DFT results

[r2SCAN+rVV10] Y3Co2 (Pnnm): largest local moment = 1.38 μ_B, saturation magnetization = 0.00 T, absolute value of the spin polarization at EF = 0.0 %, ferromagnetic stabilization energy relative to the lowest competing magnetic order = -9 meV per magnetic atom
[WC] TiP-type ZrAs, +2% isotropic strain within the (0001) plane: density of states N(E) averaged over approximately EF ± 0.2 eV = 0.336 states/eV per atom, energy difference ΔE with respect to the unstrained lattice = 8.796 meV/atom, mean in-plane normal stress in the tension-positive convention = 3.470 GPa
[PET-OMAD-S (machine-learned potential)] TaOs2Al (Fm-3m), (110) surface, 8.7 Å film: surface energy σ = 2.97 J/m^2
[PBEsol] diamond (C), 8 GPa (remark: without LO-TO splitting): highest-frequency Γ mode without LO–TO splitting = 1328 cm^-1; vs measured: C (diamond, Fd-3m) at ambient pressure: highest zone-centre phonon 1332.3 cm⁻¹ (triply degenerate, only first-order mode, Raman)